Ca2Zn3STe4 (R3m)
functional: MACE-MPA-0 (machine-learned potential)
volume of the conventional unit cell (hexagonal axes, 30 atoms): 987.0 Å³

F1 I1 Sn1 (P2₁, #4)
functional: r2SCAN
unit cell volume: 175.1 Å³
number of atoms in the cell: 6
volume per atom: 29.19 Å³

cubic Laves phase TaCo₂
functional: HSE06
cell volume: 326.4 Å³
number of atoms in the cell: 24
volume per atom: 13.60 Å³

W-Mo compound WMo₄ (Fmmm, #69)
functional: PBEsol
volume of the unit cell: 308.7 Å³
number of atoms in the cell: 20

bcc cobalt
functional: LDA
unit-cell volume: 20.65 Å³
number of atoms in the cell: 2
volume per atom: 10.32 Å³

S1 Se2 Sn3 (C2/c, #15)
functional: PET-OMat-S (machine-learned potential)
unit-cell volume: 644.3 Å³
number of formula units Z: 4
volume per atom: 26.84 Å³

Zn2PdIrS5 (Pm)
functional: r2SCAN+rVV10
conventional cell volume: 1319 Å³
number of formula units Z: 8
volume per atom: 18.32 Å³

10H-zinc sulfide
functional: HSE06
volume of the conventional unit cell (20 atoms): 399.4 Å³
volume per atom: 19.97 Å³

C1 Cr1 Si1 Ti1 (R3m, #160)
functional: PET-OMat-S (machine-learned potential)
cell volume V (hexagonal axes, 12 atoms): 143.3 Å³

NiRh3 (Pmmm)
functional: r2SCAN
volume of the conventional unit cell: 52.28 Å³
number of formula units Z: 1

spinel CuRh₂S₄
functional: r2SCANh
unit cell volume (Z = 8): 937.4 Å³

S4 Te2 Zr3 (P3m1, #156)
functional: LDA
unit cell volume: 210.3 Å³
number of formula units Z: 1

CsMnSe₂ (cesium manganese selenide) (I-4m2, #119)
functional: BEEF-vdW
volume of the unit cell: 255.8 Å³
number of formula units Z: 2
volume per atom: 31.98 Å³

Cu1 In3 Na4 S12 Sc2 Zr1 (C2/m, #12)
functional: r2SCAN+rVV10
unit-cell volume (92 atoms): 1883 Å³
volume per atom: 20.47 Å³

chalcopyrite CuInSe2 (I-42d)
functional: HSE06
unit cell volume: 398.2 Å³
number of atoms in the cell: 16

Br4 K2 Te1 (I4/mmm, #139)
functional: r2SCAN
unit cell volume (Z = 2): 506.9 Å³
volume per atom: 36.20 Å³

Ta-Nb-Pt compound TaNb₇Pt₄ (I4mm, #107)
functional: PET-OMat-S (machine-learned potential)
unit cell volume: 421.2 Å³
number of atoms in the cell: 24
volume per atom: 17.55 Å³

Zn2Y6Ga3Si (I4mm)
functional: SevenNet-l3i5 (machine-learned potential)
volume of the unit cell (Z = 2): 544.6 Å³

Pd2Ag (I4/mmm)
functional: PBEsol
volume of the unit cell (Z = 2): 91.00 Å³
volume per atom: 15.17 Å³

Cd₃ZnS₄ (cadmium zinc sulfide) (P-43m, #215)
functional: Stillinger-Weber (force field)
volume of the unit cell: 188.3 Å³
number of formula units Z: 1

2H-tin disulfide
functional: r2SCAN+D3(BJ)
unit cell volume (3 atoms): 68.63 Å³

SnNi₃S₄ (tin nickel sulfide) (P-43m, #215)
functional: PET-OMat-S (machine-learned potential)
cell volume: 140.4 Å³
number of atoms in the cell: 8

hafnium oxide (C2/m, #12)
functional: r2SCAN
volume of the unit cell (18 atoms): 257.5 Å³
volume per atom: 14.31 Å³

antifluorite Li2Se (Fm-3m)
functional: vdW-DF-C09
cell volume (12 atoms): 216.5 Å³